orthorhombic In1 Nb1 O4 (space group P21212, No. 18) was studied in HSE, where its energy relative to the P2/c order equals 87.17 meV/atom.